[r²SCAN] orthorhombic BaCuTiS3 (space group #63): Curie–Weiss temperature = 12 K
[r2SCAN+D3(BJ)] orthorhombic TiClI2 (space group #40), neutral V(Ti) center, 32-atom host supercell, chemical potentials taken from the elemental phases: formation energy E_f = 2.32 eV
[r²SCAN] tetragonal RuIrZn (space group #107): mean imaginary part of the interband dielectric function from 800 to 2500 nm = 50
[r²SCAN] tetragonal Cu2PdGeS4 (space group #121): D(E_F) = 0.54 per eV per atom
[r2SCAN+rVV10 with HSE06 band edges] skippenite (Bi2TeSe2) (space group #166), Te(Bi) center: zero-phonon transition energy for electron capture by the q = 0 defect = 0.62 eV, Franck-Condon shift d_FC for capture of an electron by a center of charge 0 = 0.57 eV, mean energy of the phonons coupled to electron capture by a center of charge 0 = 9 meV, lower bound on the HR factor for electron capture at charge 0 = 62.4, classical nonradiative multiphonon (NMP) barrier for electron capture in charge state 0 = 0.00 eV
[r²SCAN] trigonal Ni2PtSb6 (space group #162): K_0 = 101 GPa
[HSE06] In5N3P2 (space group R-3m): near-Fermi-level density of states (DOS, window half-width ≈ 0.2 eV) = 0.182 states/eV per atom
[r2SCAN+rVV10] PoSe2 (space group C2/m): atomic volume = 29.5 Å^3/atom
[r²SCAN] Tl2Ti(IO3)6 (space group R-3): Pugh ratio (K/G) = 1.43, P-wave velocity V_P = 3.16 km s⁻¹, transverse elastic wave velocity v_t = 1.90 km s⁻¹, average sound speed v_avg = 2.10 km s⁻¹, Debye temperature = 248 K, κ_L,min = 0.61 W m-1 K-1
[r²SCAN] triclinic Ti5O8 (space group #1), (01-1) slab: γ_surf = 1.32 J/m^2
[r2SCAN+rVV10] film of trigonal CaMg2Bi2(0001) on tetragonal CdGeAs2(100): interfacial work of separation = 0.95 J/m^2, closest atomic contact across the interface = 2.61 Å
[r²SCAN] tetragonal Sc2ZrZn (space group #123): wavelength of the dip in R(λ) = 660 nm, dip reflectance = 49 %